Simulation summary

HSE06 gives Mg2TiO4 (Imma) (-2.4% biaxial strain in the (010) plane, other dimensions held) a calculated VBM–CBM gap of 5.16 eV.
r2SCAN gives GdZnIn (P63/mmc) a worst-axis resistivity scaling figure of merit ρ0 × λ of 23.2 ×10⁻¹⁶ Ω m² and a transport spin polarisation of -24 %.
HSE06 gives Mn4Pd5 (I4/mmm) (constrained to the Mn4Co5 lattice) a calculated VBM–CBM gap of 0.00 eV.
r2SCAN predicts that the neutral C vacancy (VC) in Zr3NbC2N2 (P-6m2) (32-atom supercell, elemental reference states) has a defect formation enthalpy ΔHf of 0.97 eV.
HSE06+SOC predicts that holes in dehydroxylated pyrophyllite (Al2Si4O11) (P-1) (remark: The holes are so heavy that they may hop rather than move in bands, which the calculation assumes) has a thermoelectric power at 900 K and a carrier density of 1e+18 cm⁻³ of 759 uV/K, a thermoelectric power at 900 K and a carrier density of 1e+19 cm⁻³ of 560 uV/K, a thermoelectric power at 900 K and a carrier density of 1e+20 cm⁻³ of 361 uV/K and a thermoelectric power at 900 K and a carrier density of 1e+21 cm⁻³ of 156 uV/K.
PBEsol gives Ca2ZnS3 (P-3m1) a low-frequency dielectric constant of 25.4.
r2SCAN gives the Y6P5As(010) surface (C2/m) (film 11.9 angstroms in thickness) an average nearest-neighbor distance of 2.764 Å, a film thickness measured between the outermost atomic centers of 10.12 Å and a minimum nearest-neighbour distance of 2.702 Å.
r2SCAN+rVV10 gives VNi3(001)/Ti9Se2(010) an ideal work of separation of 3.71 J/m^2, a smallest cross-interface atomic separation of 2.42 Å and a work function difference (VNi3 minus Ti9Se2) of 0.58 eV.
r2SCAN predicts that La2Au3Al4Si (P-4m2) has a L* value of 78, a colour parameter a* of -2, a CIE 1976 b* coordinate of 0.00 and a colour coordinate C* (CIELAB) of 2.
PBEsol gives VPdSi (P63/mmc) a density of electronic states g(E) within roughly 0.2 eV on either side of the Fermi level of 1.004 states/eV per atom, a degree of spin polarisation around EF of 19.19 % and a maximum spin magnetic moment on a single atom of 0.349 μ_B.
r2SCAN predicts that Ta2Rh5Pt (Pbam) has a ratio of absorption cross-section to particle volume for a small sphere suspended in water at wavelengths of 400 to 700 nm of 6.1 μm²/μm³ and a ratio of absorption cross-section to particle volume for a small sphere suspended in water at wavelengths of 700 to 1350 nm of 3.5 μm²/μm³.
r2SCAN gives TiReCo2 (Fm-3m) a magnetization M of 1.10 Bohr magnetons per atom.
r2SCAN+rVV10 with HSE06 band edges gives CaCl2(010) with a Gd2Sn2O7(110) overlayer (remark: 4f levels left out) a valence band discontinuity ΔEv (positive if higher in Gd2Sn2O7) of 0.607 eV and a conduction band discontinuity ΔEc (positive if higher in Gd2Sn2O7) of -1.88 eV.
r2SCAN gives Zr2RhGe2 (P4/mbm) a shear modulus of 90.3 GPa, a Young's modulus of 228 GPa, a Poisson ratio of 0.26, a ρ of 8.16 g/cm^3, a bulk modulus (K) of 160 GPa and a Ranganathan–Ostoja-Starzewski anisotropy index of 0.22.
r2SCAN+U gives Ce6OsBr10 (P-1) a n(Ce 5d) per atom summed over filled states of 1.8, a centroid of the occupied Ce 5d PDOS (E_VBM = 0) of -3.30 eV, a n(Ce 4f) per atom summed over filled states of 1.2, a centroid of the occupied Ce 4f PDOS (E_VBM = 0) of -1.36 eV, a n(Os 5d) per atom summed over filled states of 6.8 and a centroid of the occupied Os 5d PDOS (E_VBM = 0) of -2.31 eV.
r2SCAN predicts that Ba2Pt3CuSb4 (P-4m2) has an absolute value of eQV_zz/h at the copper nucleus of 2.77 MHz and a Cu NQR frequency ν_NQR (highest line) of 1.39 MHz.
r2SCAN+U predicts that CuMgMn3O8 (C2/m) has a n(Cu 3d) per atom summed over filled states of 9.0, a centroid of the occupied Cu 3d PDOS (E_VBM = 0) of -4.96 eV, a n(Mn 3d) per atom summed over filled states of 4.8, a centroid of the occupied Mn 3d PDOS (E_VBM = 0) of -4.09 eV, a n(O 2p) per atom summed over filled states of 5.0 and a centroid of the occupied O 2p PDOS (E_VBM = 0) of -3.29 eV.
r2SCAN predicts that BiPt2O6 (P-31m) has a Vzz(Bi) of -12.4 ×10²¹ V/m², a quadrupole asymmetry parameter for bismuth of 0.00, an absolute value of eQV_zz/h at the bismuth nucleus of 126 MHz, a Bi NQR frequency ν_NQR (highest line) of 21.0 MHz, a Vzz(O) of -14.4 ×10²¹ V/m² and a quadrupole asymmetry parameter for oxygen of 0.07.
r2SCAN gives NaSrAlH6 (F-43m) a formation energy per atom of -0.39 eV atom⁻¹.
PBEsol predicts that the CrCo3(111) surface (Pm-3m) (film 8.0 angstroms in thickness) (remark: doubtful) has a work function φ of 5.20 eV.
r2SCAN+U+rVV10 shifted to the HSE06 gap gives CsMnTiBr6 (C2) a refractive index n (λ → ∞) of 1.80, an optical dielectric constant of 3.23, a n(589 nm) of 1.85, a Δn (long-wavelength limit) of 0.027, a birefringence (λ = 589 nm) of 0.040 and an optical absorption edge at 1 μm⁻¹ (direct transitions only) of 2.87 eV.
DD-PBE0 gives C5H16N2O10P2 (P-1) a calculated minimum direct band gap of 7.650 eV.
r2SCAN predicts that LiTl3Mo2O8 (P63mc) has a 11 component of the elastic stiffness tensor in Voigt notation of 61.5 GPa, a 12 component of the elastic stiffness tensor in Voigt notation of 33.6 GPa, a 13 component of the elastic stiffness tensor in Voigt notation of 23.1 GPa, a 33 component of the elastic stiffness tensor in Voigt notation of 46.1 GPa and a 44 component of the elastic stiffness tensor in Voigt notation of 4.7 GPa.
phonons at Γ and the response to a field (r2SCAN+rVV10) gives In2SiTe (I-42d) (temperature: 600, bands: hse06, carriers: electrons, doping: 19) an AMSET input static dielectric constant ε0 of 15.0 and an effective phonon energy for polar optical scattering of 20 meV.